crystal; space group; method; result
CrBTeO₅; #11; r2SCAN+U; volume of the unit cell (Z = 2) 191.2 Å³
GeAtBr; #156; r2SCAN+rVV10; "volume of the conventional unit cell 99.72 Å³; number of formula units Z 1; volume per atom 33.24 Å³"
hexagonal cadmium sulphide; -; HSE06+D3; "unit-cell volume 98.08 Å³; number of atoms in the cell 4"
Sr₂Pd₄ZnSi₃; #115; OFR2; unit-cell volume (10 atoms) 184.7 Å³